Simulation summary

- RbNa2B3O6 (C2/c): r²SCAN static dielectric constant 8.4
- NaNd(CO3)2 (Pmc21): GGA-PBE density 3.99 g/cm³, energy above competing phases -92 meV/atom